First-principles data

Compound  Space group  System  Theory  Remark  Result
LuScO3  #62  n-type carriers  r2SCAN + SOC  -  Seebeck coefficient α for a doping density of 1e+18/cm³ at 900 K -871 μV K⁻¹; Seebeck coefficient α for a doping density of 1e+19/cm³ at 900 K -673 μV K⁻¹; Seebeck coefficient α for a doping density of 1e+20/cm³ at 900 K -475 μV K⁻¹; Seebeck coefficient α for a doping density of 1e+21/cm³ at 900 K -278 μV K⁻¹
Ge3Sb2O9  #176  holes  r2SCAN + SOC  -  Seebeck coefficient α for a doping density of 1e+18/cm³ at 900 K 699 μV K⁻¹; Seebeck coefficient α for a doping density of 1e+19/cm³ at 900 K 501 μV K⁻¹; Seebeck coefficient α for a doping density of 1e+20/cm³ at 900 K 305 μV K⁻¹; Seebeck coefficient α for a doping density of 1e+21/cm³ at 900 K 121 μV K⁻¹
4H-SnS2  #186  n-type carriers  HSE06 + SOC  -  Seebeck coefficient α for a doping density of 1e+18/cm³ at 900 K -641 μV K⁻¹; Seebeck coefficient α for a doping density of 1e+19/cm³ at 900 K -443 μV K⁻¹; Seebeck coefficient α for a doping density of 1e+20/cm³ at 900 K -252 μV K⁻¹; Seebeck coefficient α for a doping density of 1e+21/cm³ at 900 K -104 μV K⁻¹
ZnScRhO4  #74  n-type carriers  r2SCAN + SOC  -  Seebeck coefficient α for a doping density of 1e+18/cm³ at 900 K -605 μV K⁻¹; Seebeck coefficient α for a doping density of 1e+19/cm³ at 900 K -416 μV K⁻¹; Seebeck coefficient α for a doping density of 1e+20/cm³ at 900 K -237 μV K⁻¹; Seebeck coefficient α for a doping density of 1e+21/cm³ at 900 K -131 μV K⁻¹
Ca2ZnF6  #14  n-type carriers  HSE06 + SOC  -  Seebeck coefficient α for a doping density of 1e+18/cm³ at 900 K -564 μV K⁻¹; Seebeck coefficient α for a doping density of 1e+19/cm³ at 900 K -367 μV K⁻¹; Seebeck coefficient α for a doping density of 1e+20/cm³ at 900 K -180 μV K⁻¹
Li2CdSiO4  #31  n-type carriers  r2SCAN + SOC  -  Seebeck coefficient α for a doping density of 1e+18/cm³ at 900 K -530 μV K⁻¹; Seebeck coefficient α for a doping density of 1e+19/cm³ at 900 K -334 μV K⁻¹; Seebeck coefficient α for a doping density of 1e+20/cm³ at 900 K -153 μV K⁻¹
GaAl3N4  #31  holes  HSE06 + SOC  -  Seebeck coefficient α for a doping density of 1e+18/cm³ at 900 K 767 μV K⁻¹; Seebeck coefficient α for a doping density of 1e+19/cm³ at 900 K 569 μV K⁻¹; Seebeck coefficient α for a doping density of 1e+20/cm³ at 900 K 374 μV K⁻¹; Seebeck coefficient α for a doping density of 1e+21/cm³ at 900 K 202 μV K⁻¹
BaYCuTeSe2  #63  n-type carriers  r2SCAN + SOC  The undoped crystal's own electrons and holes change the coefficient by 10 μV/K or more up to 10¹⁸ per cm³ at 900 K, and the second set's often at heavier doping and lower temperature too. Those values hang on the gap, and on giving electrons and holes the same relaxation time. r2SCAN usually makes a gap too narrow. HSE06 gives these bands a gap of 1.32 eV  Seebeck coefficient α for a doping density of 1e+18/cm³ at 900 K -519 μV K⁻¹; Seebeck coefficient α for a doping density of 1e+19/cm³ at 900 K -395 μV K⁻¹; Seebeck coefficient α for a doping density of 1e+20/cm³ at 900 K -205 μV K⁻¹; Seebeck coefficient α for a doping density of 1e+21/cm³ at 900 K -65 μV K⁻¹
YRh3C  #221  n-type carriers  HSE06 + SOC  -  Seebeck coefficient α for a doping density of 1e+18/cm³ at 900 K -13 μV K⁻¹; Seebeck coefficient α for a doping density of 1e+19/cm³ at 900 K -13 μV K⁻¹; Seebeck coefficient α for a doping density of 1e+20/cm³ at 900 K -17 μV K⁻¹; Seebeck coefficient α for a doping density of 1e+21/cm³ at 900 K -37 μV K⁻¹
BiInTe3  #11  n-type carriers  HSE06 + SOC  -  Seebeck coefficient α for a doping density of 1e+18/cm³ at 900 K -83 μV K⁻¹; Seebeck coefficient α for a doping density of 1e+19/cm³ at 900 K -116 μV K⁻¹; Seebeck coefficient α for a doping density of 1e+20/cm³ at 900 K -137 μV K⁻¹
MgP2  #64  holes  HSE06 + SOC  -  Seebeck coefficient α for a doping density of 1e+18/cm³ at 900 K 625 μV K⁻¹; Seebeck coefficient α for a doping density of 1e+19/cm³ at 900 K 428 μV K⁻¹; Seebeck coefficient α for a doping density of 1e+20/cm³ at 900 K 241 μV K⁻¹; Seebeck coefficient α for a doping density of 1e+21/cm³ at 900 K 114 μV K⁻¹
Hf2CuGe4  Cmcm  electrons  r2SCAN + SOC  The undoped crystal's own electrons and holes change the coefficient by 10 μV/K or more up to 10²⁰ per cm³ at 300 K, up to 10²¹ at 600 K and up to 10²¹ at 900 K, and the second set's often at heavier doping and lower temperature too. Those values, of which some even have their sign reversed, hang on the overlap, and on giving electrons and holes the same relaxation time  Seebeck coefficient α for a doping density of 1e+19/cm³ at 900 K 11 μV K⁻¹; Seebeck coefficient α for a doping density of 1e+20/cm³ at 900 K 11 μV K⁻¹; Seebeck coefficient α for a doping density of 1e+21/cm³ at 900 K 13 μV K⁻¹
Ca2PdF6  #64  n-type carriers  HSE06 + SOC  The electrons are so heavy that they may hop rather than move in bands, which the calculation assumes  Seebeck coefficient α for a doping density of 1e+18/cm³ at 900 K -839 μV K⁻¹; Seebeck coefficient α for a doping density of 1e+19/cm³ at 900 K -640 μV K⁻¹; Seebeck coefficient α for a doping density of 1e+20/cm³ at 900 K -442 μV K⁻¹; Seebeck coefficient α for a doping density of 1e+21/cm³ at 900 K -239 μV K⁻¹
Pb3SnTe4  #123  holes  r2SCAN + SOC  The undoped crystal's own electrons and holes change the coefficient by 10 μV/K or more up to 10¹⁹ per cm³ at 300 K, up to 10¹⁹ at 600 K and up to 10²⁰ at 900 K, and the second set's often at heavier doping and lower temperature too. Those values, of which some even have their sign reversed, hang on the gap, and on giving electrons and holes the same relaxation time. r2SCAN usually makes a gap too narrow. HSE06 gives these bands a gap of 0.06 eV  Seebeck coefficient α for a doping density of 1e+18/cm³ at 900 K -7 μV K⁻¹; Seebeck coefficient α for a doping density of 1e+19/cm³ at 900 K 26 μV K⁻¹; Seebeck coefficient α for a doping density of 1e+20/cm³ at 900 K 184 μV K⁻¹; Seebeck coefficient α for a doping density of 1e+21/cm³ at 900 K 104 μV K⁻¹
NaMgBO3  #15  n-type carriers  r2SCAN + SOC  -  Seebeck coefficient α for a doping density of 1e+18/cm³ at 900 K -542 μV K⁻¹; Seebeck coefficient α for a doping density of 1e+19/cm³ at 900 K -346 μV K⁻¹; Seebeck coefficient α for a doping density of 1e+20/cm³ at 900 K -162 μV K⁻¹
SrLa2O4  Fd-3m  holes  r2SCAN + SOC  The holes are so heavy that they may hop rather than move in bands, which the calculation assumes  Seebeck coefficient α for a doping density of 1e+18/cm³ at 900 K 898 μV K⁻¹; Seebeck coefficient α for a doping density of 1e+19/cm³ at 900 K 700 μV K⁻¹; Seebeck coefficient α for a doping density of 1e+20/cm³ at 900 K 502 μV K⁻¹; Seebeck coefficient α for a doping density of 1e+21/cm³ at 900 K 304 μV K⁻¹